First-principles data

* AlInN2 [Pna2_1, no. 33]: DFT-r2SCAN dE_g/dP 29.4 meV/GPa, computed band-gap deformation potential dE_g/d ln V -5.13 eV, computed change in the smallest direct energy gap per unit volumetric strain -5.13 eV, bulk modulus 174 GPa
* NiLaBaS3 [Cmcm, no. 63]: r²SCAN+rVV10 dE_g/dP -23.3 meV/GPa, computed band-gap deformation potential dE_g/d ln V 1.20 eV, computed change in the smallest direct energy gap per unit volumetric strain 0.96 eV, log-log slope of magnetic moment versus volume 0.21, bulk modulus 51.4 GPa
* Fe4SrO8 [P-1, no. 2]: r²SCAN+U dE_g/dP 6.9 meV/GPa, computed band-gap deformation potential dE_g/d ln V -0.55 eV, computed change in the smallest direct energy gap per unit volumetric strain -0.41 eV, log-log slope of magnetic moment versus volume 0.11, bulk modulus 79.8 GPa
* BaB2Te2S6 [P-1, no. 2]: r²SCAN+rVV10 dE_g/dP -263 meV/GPa, computed band-gap deformation potential dE_g/d ln V 4.72 eV, computed change in the smallest direct energy gap per unit volumetric strain 3.93 eV, bulk modulus 17.9 GPa
* RuLuCa2O6 [P2_1/c, no. 14]: DFT-r2SCAN dE_g/dP -4.7 meV/GPa, computed band-gap deformation potential dE_g/d ln V 0.75 eV, computed change in the smallest direct energy gap per unit volumetric strain 0.86 eV, log-log slope of magnetic moment versus volume 0.11, bulk modulus 160 GPa
* SrGeOS [Pbcm, no. 57]: DFT-r2SCAN dE_g/dP -51.5 meV/GPa, computed band-gap deformation potential dE_g/d ln V 2.31 eV, computed change in the smallest direct energy gap per unit volumetric strain 1.32 eV, bulk modulus 44.8 GPa
* ZnCaBaP2 [Cmc2_1, no. 36]: r²SCAN+rVV10 dE_g/dP -38.7 meV/GPa, computed band-gap deformation potential dE_g/d ln V 2.04 eV, computed change in the smallest direct energy gap per unit volumetric strain 2.12 eV, bulk modulus 52.6 GPa
* C5H11F3N2 [P-1, no. 2]: r²SCAN+rVV10 dE_g/dP -109 meV/GPa, computed band-gap deformation potential dE_g/d ln V 1.60 eV, computed change in the smallest direct energy gap per unit volumetric strain 1.63 eV, bulk modulus 14.7 GPa
* Zn(OH)2 [P212121]: DFT-r2SCAN dE_g/dP 25.0 meV/GPa, computed band-gap deformation potential dE_g/d ln V -1.13 eV, computed change in the smallest direct energy gap per unit volumetric strain -1.13 eV, bulk modulus 45.3 GPa
* Hf4Ca4O11 [Pm, no. 6]: DFT-r2SCAN dE_g/dP -5.0 meV/GPa, computed band-gap deformation potential dE_g/d ln V 0.72 eV, computed change in the smallest direct energy gap per unit volumetric strain 0.72 eV, bulk modulus 146 GPa
* YZnSbO [P4/nmm]: DFT-r2SCAN dE_g/dP 19.1 meV/GPa, computed band-gap deformation potential dE_g/d ln V -1.39 eV, computed change in the smallest direct energy gap per unit volumetric strain -0.67 eV, bulk modulus 72.6 GPa
* SrFe2(SeO3)4 [P2/m]: r²SCAN+U dE_g/dP -0.9 meV/GPa, computed band-gap deformation potential dE_g/d ln V 0.05 eV, computed change in the smallest direct energy gap per unit volumetric strain -0.09 eV, log-log slope of magnetic moment versus volume 0.00, bulk modulus 50.5 GPa
* BaMnO2Se [Cmcm]: DFT-r2SCAN dE_g/dP 9.4 meV/GPa, computed band-gap deformation potential dE_g/d ln V -0.41 eV, computed change in the smallest direct energy gap per unit volumetric strain -0.41 eV, log-log slope of magnetic moment versus volume 0.19, bulk modulus 43.8 GPa
* C2HAg2ClN2S2 [P2_1/c, no. 14]: r²SCAN+rVV10 dE_g/dP -57.1 meV/GPa, computed band-gap deformation potential dE_g/d ln V 1.36 eV, computed change in the smallest direct energy gap per unit volumetric strain 1.39 eV, bulk modulus 23.8 GPa
* InGeNbO6 [P42nm]: DFT-r2SCAN dE_g/dP 5.6 meV/GPa, computed band-gap deformation potential dE_g/d ln V -1.21 eV, computed change in the smallest direct energy gap per unit volumetric strain -1.21 eV, bulk modulus 216 GPa
* Si2O3Cl2 [R-3, no. 148]: r²SCAN+rVV10 dE_g/dP -66.3 meV/GPa, computed band-gap deformation potential dE_g/d ln V 0.66 eV, computed change in the smallest direct energy gap per unit volumetric strain 0.66 eV, bulk modulus 9.9 GPa
* orthorhombic BaI2 [Pnma, no. 62]: r²SCAN+rVV10 dE_g/dP -139 meV/GPa, computed band-gap deformation potential dE_g/d ln V 3.34 eV, computed change in the smallest direct energy gap per unit volumetric strain 3.34 eV, bulk modulus 24.1 GPa
* SnTiCrO6 [P4_2nm, no. 102]: r²SCAN+U dE_g/dP 5.2 meV/GPa, computed band-gap deformation potential dE_g/d ln V -1.19 eV, computed change in the smallest direct energy gap per unit volumetric strain -1.30 eV, log-log slope of magnetic moment versus volume 0.83, bulk modulus 230 GPa
* Ba6P3N [R-3]: r²SCAN+rVV10 dE_g/dP 5.0 meV/GPa, computed band-gap deformation potential dE_g/d ln V -0.13 eV, computed change in the smallest direct energy gap per unit volumetric strain 0.02 eV, bulk modulus 25.0 GPa
* AlFe2YSr2O7 [Ima2, no. 46]: r²SCAN+U dE_g/dP -8.0 meV/GPa, computed band-gap deformation potential dE_g/d ln V 0.82 eV, computed change in the smallest direct energy gap per unit volumetric strain 0.02 eV, log-log slope of magnetic moment versus volume 0.10, bulk modulus 103 GPa
* ScP3O9 [Cc, no. 9]: DFT-r2SCAN dE_g/dP 74.1 meV/GPa, computed band-gap deformation potential dE_g/d ln V -3.38 eV, computed change in the smallest direct energy gap per unit volumetric strain -3.99 eV, bulk modulus 45.5 GPa
* YB5O9 [P2_1/c, no. 14]: DFT-r2SCAN dE_g/dP 83.0 meV/GPa, computed band-gap deformation potential dE_g/d ln V -7.58 eV, computed change in the smallest direct energy gap per unit volumetric strain -7.32 eV, bulk modulus 91.4 GPa
* YAgOSe [P4/nmm]: DFT-r2SCAN dE_g/dP 33.6 meV/GPa, computed band-gap deformation potential dE_g/d ln V -2.75 eV, computed change in the smallest direct energy gap per unit volumetric strain -2.75 eV, bulk modulus 81.9 GPa
* AlP3N3HBr4Cl6 [P-1]: r²SCAN+rVV10 dE_g/dP 75.1 meV/GPa, computed band-gap deformation potential dE_g/d ln V -0.67 eV, computed change in the smallest direct energy gap per unit volumetric strain -0.70 eV, bulk modulus 8.9 GPa
* Ti4Bi8O21 [C2, no. 5]: DFT-r2SCAN dE_g/dP 27.3 meV/GPa, computed band-gap deformation potential dE_g/d ln V -2.06 eV, computed change in the smallest direct energy gap per unit volumetric strain -0.70 eV, bulk modulus 75.5 GPa
* Ca3SeF3 [R-3, no. 148]: DFT-r2SCAN dE_g/dP 23.7 meV/GPa, computed band-gap deformation potential dE_g/d ln V -1.36 eV, computed change in the smallest direct energy gap per unit volumetric strain -1.37 eV, bulk modulus 57.5 GPa
* Ni2MgO3 [Immm, no. 71]: r²SCAN+U dE_g/dP 6.2 meV/GPa, computed band-gap deformation potential dE_g/d ln V -1.22 eV, computed change in the smallest direct energy gap per unit volumetric strain -1.52 eV, log-log slope of magnetic moment versus volume 0.09, bulk modulus 196 GPa
* CdNa6Br6Cl2 [Fm-3m, no. 225]: r²SCAN+rVV10 dE_g/dP -16.0 meV/GPa, computed band-gap deformation potential dE_g/d ln V 0.35 eV, computed change in the smallest direct energy gap per unit volumetric strain 0.35 eV, bulk modulus 22.1 GPa
* BaAsF5 [P-1, no. 2]: DFT-r2SCAN dE_g/dP 16.9 meV/GPa, computed band-gap deformation potential dE_g/d ln V -0.54 eV, computed change in the smallest direct energy gap per unit volumetric strain 0.08 eV, bulk modulus 32.0 GPa
* InSbO3 [R-3, no. 148]: r²SCAN+rVV10 dE_g/dP -114 meV/GPa, computed band-gap deformation potential dE_g/d ln V 2.60 eV, computed change in the smallest direct energy gap per unit volumetric strain 2.32 eV, bulk modulus 22.7 GPa
* Ba3BO3As [P6_3/mmc, no. 194]: DFT-r2SCAN dE_g/dP -56.7 meV/GPa, computed band-gap deformation potential dE_g/d ln V 2.63 eV, computed change in the smallest direct energy gap per unit volumetric strain 1.18 eV, bulk modulus 46.3 GPa
* SrMgZn2O4 [I-42m]: DFT-r2SCAN dE_g/dP 6.2 meV/GPa, computed band-gap deformation potential dE_g/d ln V -0.49 eV, computed change in the smallest direct energy gap per unit volumetric strain -2.50 eV, bulk modulus 79.6 GPa